{"formula": "AlAu2Cu", "sg": "P4/mmm", "xc": "DFT-r2SCAN", "average interband contribution to Im(ε) in the 800–2500 nm range": 15}
{"formula": "Co3RhZr4", "sg": "R-3m", "xc": "r²SCAN + spin-orbit coupling", "spin magnetization [T]": 0.34}
{"formula": "Sr2NiGa5Si", "sg": "Pmma", "xc": "DFT-r2SCAN", "atomic volume [Å^3/atom]": 20.7}
{"formula": "strontium nitride fluoride", "sg": "Fd-3m", "case": "Sr(i), defect formation energy minimized over growth conditions", "xc": "r²SCAN with HSE06 band edges", "remark": "further charges may be stable", "E_f(q = +2, EF = E_VBM) [eV]": 2.26}
{"formula": "Bi2GdIO4", "sg": "P4/mmm", "xc": "r²SCAN and PBEsol", "total (electronic + ionic) dielectric constant": 27.6}
{"formula": "Hg3K2S8Si2", "sg": "C2", "xc": "r²SCAN+rVV10 shifted to the HSE06 gap", "theoretical E_onset − Eg [eV]": 0.91, "lowest photon energy with direct absorption coefficient α_dir ≥ 10 μm⁻¹ [eV]": 3.59, "direct absorption coefficient at 589 nm [per μm]": 0.00, "limiting efficiency of a 0.5-micrometre-thick solar cell based on the direct absorption spectrum [%]": 1.5}
{"formula": "NbAuIn2", "sg": "P4/mmm", "xc": "MACE-MPA-0 (machine-learned potential)", "elastic modulus C44 [GPa]": 65.77, "νH": 0.336, "longitudinal sound speed in the polycrystalline material [km s⁻¹]": 3.909, "vt (polycrystal) [km s⁻¹]": 1.942, "elastic Debye temperature θD [K]": 240.6}
{"formula": "KGdMnS3", "sg": "Cmcm", "xc": "r²SCAN+rVV10", "avg. Bader vol. (K) [Å3]": 21.5, "avg. Bader vol. (Gd) [Å3]": 16.5, "avg. Bader vol. (Mn) [Å3]": 13.0, "avg. Bader vol. (S) [Å3]": 32.8}